compound, symmetry, case, functional, result
Cu3AsS2Se2, Fmm2, "Sn substituting for As, 1 in 4", r2SCAN+D3(BJ), density of states within about 0.4 eV of the Fermi energy 0.330 states/eV per atom
Ti2RhNi8, C2/m, on the lattice of V2RhNi8, HSE06, density of states within about 0.4 eV of the Fermi energy 0.568 states/eV per atom
Sn3GeSi12, Cm, -, r²SCAN, density of states within about 0.4 eV of the Fermi energy 0.098 states/eV per atom
Zr3Ru2Si4, C2/m, "neutral H interstitial defect (H_i), 27-atom cell", GGA-PBEsol, density of states within about 0.4 eV of the Fermi energy 0.500 states/eV per atom
Mg4Zn3, P6/mmm, "neutral missing Zn atom (VZn), 42-atom cell", HSE06, density of states within about 0.4 eV of the Fermi energy 0.289 states/eV per atom
Ti4GeN3, P63/mmc, "Sn substituting for Ge, 25% Sn", HISS, density of states within about 0.4 eV of the Fermi energy 0.355 states/eV per atom
Pt3Ni, Pmmm, "Ni-site Cu (CuNi), 1 in 8", GGA-PBEsol, density of states within about 0.4 eV of the Fermi energy 1.546 states/eV per atom; spin polarisation in the vicinity of the Fermi level -14.35 %; total spin magnetic moment of the cell 6.857 Bohr magnetons; highest spin moment of any atom 0.554 Bohr magnetons
HfSbBi, P4/nmm, -, HSE06, density of states within about 0.4 eV of the Fermi energy 0.249 states/eV per atom